[r²SCAN] tetragonal SrLa₂B₁₈ (P4/mmm): product of resistivity and electron mean free path along the least favourable axis = 34.4 ×10⁻¹⁶ Ω m²
[r2SCAN+SOC] monoclinic Sr₂LaSbO₆ (P2₁/c), p-type carriers: (S²σ/τ)_max at T = 300 K = 11 ×10¹⁰ W/(m K² s), (S²σ/τ)_max at T = 600 K = 16 ×10¹⁰ W/(m K² s), (S²σ/τ)_max at T = 900 K = 18 ×10¹⁰ W/(m K² s)
[HSE06] Ca2SiS4 (Pnma), Pm on Ca's site, site 4c at 0.23 0.25 0.48 (remark: further charges may be stable; 4f levels left out): donor level (+/0) above Ev = 3.59 eV, donor level (+/0) below Ec = 0.66 eV
[r2SCAN shifted to the HSE06 gap] In2Ge2O7 (Fd-3m): energy at which direct absorption first reaches 10 per micrometre = 4.68 eV, linear absorption coefficient (direct transitions, 589 nm) = 0.00 per μm, theoretical maximum power conversion efficiency of a 0.5 μm thick solar cell from direct absorption = 0.0 %
[SCAN] triclinic Ba₂B₁₀O₁₇ (P1̄): E_f = -2.80 eV/atom
[r²SCAN] MgAlON (Pca21): ratio of bulk modulus to shear modulus = 1.93, longitudinal elastic wave velocity (vl) = 9.47 km/s, shear sound velocity = 5.24 km/s, Debye sound velocity vD = 5.84 km/s, θ_Debye = 780 K, κL,min = 2.2 W m⁻¹ K⁻¹
[vdW-DF3-opt1] orthorhombic ordered Cd₀.₇₅Zn₀.₂₅Te (Pmc2₁), neutral missing Te atom (V(Te)) (site 4 of 4), 32-atom cell, from the pure elements (remark: doubtful: it includes the strain energy of another functional's geometry): formation energy = 2.58 eV
[HSE06] (Ba₀.₈₇₅Sr₀.₁₂₅)₂SiO₄ (Pnma), chemically disordered alloy: band gap from the valence band maximum to the conduction band edge near k = (0, 0.22, 0.18) = 6.80 eV
[r2SCAN+rVV10] SnZr3STe7 (P3m1), -3.6% biaxial strain in the (0001) plane, other dimensions held: density of states within about 0.4 eV of the Fermi energy = 0.325 states/eV per atom, strain energy per atom = 28.00 meV atom⁻¹, average in-plane stress (tensile positive) = -4.158 GPa
[r²SCAN] tetragonal Ba₅Sn₂As (I4/mcm): atomic volume = 41.0 Å³/atom
[r2SCAN+rVV10] SrTe(100) on top of 4H SiC(112̄0): ideal work of separation = 0.784 J/m^2, shortest nearest-neighbour distance across the interface = 2.66 Å, interface dipole potential = -1.06 eV
[HSE06+SOC] Tl2HgSnSe4 (I-42m): σ/τ (undoped, 600 K) = 0.00049 ×10¹⁸ per Ω m s, σ/τ (undoped, 900 K) = 0.018 ×10¹⁸ per Ω m s
[HSE06] InSe (I4/mcm): calculated bandgap = 0.25 eV [measured: InSe (rhombohedral, R3m): band gap = 1.32 eV (indirect)]
[TASK] spinel magnesium thioindate: calculated bandgap = 2.95 eV
[HSE06] Cu2Mg7O9 (P-1): calculated bandgap = 3.60 eV
[r²SCAN] rhombohedral tin triphosphide (SnP₃) (R3̄m): F_vib including zero-point energy at 50 K = 42 meV atom⁻¹, F_vib including zero-point energy at 100 K = 39 meV atom⁻¹, F_vib including zero-point energy at 200 K = 24 meV atom⁻¹, F_vib including zero-point energy at 298 K = -1 meV atom⁻¹, F_vib including zero-point energy at 600 K = -118 meV atom⁻¹, F_vib including zero-point energy at 1000 K = -332 meV atom⁻¹
[dielectric-dependent PBE0] amorphous SnO2 on GaN (remark: a learned potential made the glass): calculated insulator band gap = 2.89 eV
[r²SCAN] monoclinic In₂Se₅ (Cc): hole polaron coupling constant α = 2.4, electron Fröhlich coupling constant = 0.92
[r²SCAN] Ca2GeB2O7 (P-421m), at 600 K: lattice heat conductivity = 3.7 W m⁻¹ K⁻¹, monoisotopic lattice thermal conductivity = 3.8 W m⁻¹ K⁻¹, polycrystalline lattice thermal conductivity (100 nm grain size) = 3.0 W m⁻¹ K⁻¹, lattice thermal diffusivity (D_lat) = 1.1 mm²/s, volumetric specific heat at constant volume = 3.41 MJ/(m³ K), heat-capacity-weighted mean anharmonic linewidth relative to frequency (%) = 4.0
[r2SCAN+rVV10] monoclinic C₈H₄B₂S₆ (P2₁/c): average Bader volume of C = 11.4 Å^3, average Bader volume of H = 6.2 Å^3, average Bader volume of B = 7.2 Å^3, average Bader volume of S = 27.3 Å^3
[LDA] rhombohedral IrCo₂NiGa₄ (R3̄m): density of states within about 0.2 eV of the Fermi energy = 0.585 states/eV per atom, spin polarization near the Fermi level = -20.90 %, largest on-site spin moment = 0.454 μ_B
[r²SCAN] monoclinic SrLaPd₂ (P2₁/m): DOS at the Fermi level = 0.61 per eV per atom
[r2SCAN+U] Tl2Mo4O13 (R3): shear modulus μ = 23 GPa, Young modulus = 57 GPa
[PBEsol+SOC] cubic ScMn₂ (Fd3̄m), on the lattice of HoMn2 (remark: doubtful): largest on-site spin moment = 0.280 μ_B
[HISS] tetragonal ZrAg₅ (P4/mmm): calculated bandgap = 0.00 eV
[r2SCAN+rVV10] trigonal BaSr₂Te₃ (P3̄m1), at 300 K: lattice heat conductivity = 6.8 W m⁻¹ K⁻¹, monoisotopic lattice thermal conductivity = 7.0 W m⁻¹ K⁻¹, polycrystalline lattice thermal conductivity (100 nm grain size) = 4.8 W m⁻¹ K⁻¹, lattice thermal diffusivity (D_lat) = 6.5 mm²/s, volumetric specific heat at constant volume = 1.04 MJ/(m³ K), heat-capacity-weighted mean anharmonic linewidth relative to frequency (%) = 0.86
[r2SCAN shifted to the HSE06 gap] orthorhombic GaAlO₃ (Pna2₁): static refractive index n(0) = 1.79, electronic contribution to the dielectric constant = 3.21, refractive index n (λ = 589 nm) = 1.81, double refraction at long wavelengths = 0.027, birefringence Δn at 589 nm = 0.027, Abbe number = 60
[PBEsol] (011̄3) trigonal Y₃N₂S surface (P3̄m1): WF = 2.72 eV
[HSE06] Cd3ZnSe4 (P-43m), temperature: 300: phonon thermal conductivity in the direction of highest conductivity at 300 K from HSE06 Boltzmann transport calculations = 6.88 W m⁻¹ K⁻¹, average isotopically pure lattice thermal conductivity at 300 K (BTE, HSE06) = 6.98 W m⁻¹ K⁻¹, 4ph share of the total scattering rate of heat-carrying phonons at 300 K (HSE06 phonon BTE) = 19.4 %, κ-weighted median phonon MFP (HSE06, BTE, 300 K) = 171.9 nm, lattice thermal conductivity along the a axis at 300 K from the Boltzmann transport equation with HSE06 = 6.88 W m⁻¹ K⁻¹, lattice thermal conductivity along the b axis at 300 K from the Boltzmann transport equation with HSE06 = 6.88 W m⁻¹ K⁻¹
[r²SCAN] CoIrGe (Pnma): atomic volume = 13.1 Å³/atom
[r²SCAN] tetragonal Cr₂Pt₉Au (P4/mmm): average Bader charge of Cr = 1.21 e, average Bader charge of Pt = -0.27 e, average Bader charge of Au = 0.03 e
[HSE06] Ge₂Bi₂Se₅, isolated sheet: unit-cell edge length a = 4.067 Å, mean nearest-neighbour (NN) spacing = 2.826 Å, thickness between the outermost atoms = 13.46 Å